formula  symmetry  case  theory  electronic specific heat coefficient [mJ/(mol K²)]
Zr2Ti2CN3  R3m  -1.2% uniaxial strain along [0001]  PBEsol+DMFT  7.360
Zr₂TiFe₃  R3̄m  -  PBEsol+DMFT  57.828
1T-vanadium(IV) telluride (VTe2)  P3̄m1  under biaxial strain of -4.5% in the (0001) plane, other dimensions fixed  PBEsol+DMFT  12.546
full-Heusler Mn₂VAl  -  -  PBEsol+DMFT  24.576
TaZrMo4  F-43m  on the lattice of HfZrMo4  PBEsol+DMFT  9.102
(112̄0) Co₃Al₄ surface  R3m  5.4 Å thick film  PBEsol+DMFT  76.23
Co₂Pt₂Ni₃  R3̄m  -  PBEsol+DMFT  139.30
CrFe2ZnN  P4/mmm  -  PBEsol+DMFT  56.95
Ru₂Co₂Ni₅  C2/m  -  PBEsol+DMFT  77.391
FeMn₂S₄  C2/m  -  PBEsol+DMFT  78.61
Co₃Cu₅  Pmm2  -  PBEsol+DMFT  75.704
Pt₆Ni₂Al  C2/m  -  PBEsol+DMFT  33.678
LaNi₂Ga  P6₃/mmc  -  PBEsol+DMFT  9.816
HfVCN  P6̄m2  constrained to the HfNbCN lattice  PBEsol+DMFT  2.064
Sn₃NiN  Cmcm  -  PBEsol+DMFT  4.805
(001) NiBi₂O₆ surface  P4₂/mnm  4.9 Å thick film  PBEsol+DMFT  12.627
Sc6CoIr3Sn2  I4mm  -  PBEsol+DMFT  16.97
Ni₄MgSb  C2/m  constrained to the Ni₄ZnSb lattice  PBEsol+DMFT  12.114
Nb₆PdGa  Pm3̄  -  PBEsol+DMFT  38.640
Nb₂PbC  P6₃/mmc  constrained to the Nb₂GaC lattice  PBEsol+DMFT  4.032
YRu  P6₃/mmc  -  PBEsol+DMFT  2.134
(110) Pt₃Ni₂Au surface  P4/mmm  5.8 Å thick film  PBEsol+DMFT  60.00
TiMnSb  P4/nmm  -  PBEsol+DMFT  5.148
Rh3AsP  I212121  -  PBEsol+DMFT  6.315
Ru₂Te₃  R3̄  -  PBEsol+DMFT  9.350
Co₂Pt₅Ni₃  C2/m  biaxial ε∥ = +1.6%, (001) plane  PBEsol+DMFT  121.2
Nb2Co3Zn2  R-3m  (0001) surface, 12.6 Å film  PBEsol+DMFT  14.693
(110) ScIrCoSn surface  F4̄3m  8.9 Å thick film  PBEsol+DMFT  12.424
CrTi3C2N2  P3m1  -  PBEsol+DMFT  23.768
Mo₂ZnC  R3̄m  -  PBEsol+DMFT  8.332
Ti₅C₂N₃  Immm  biaxial ε∥ = +1.5%, (001) plane  PBEsol+DMFT  9.61
PdSbAs  Pmn2₁  -  PBEsol+DMFT  3.582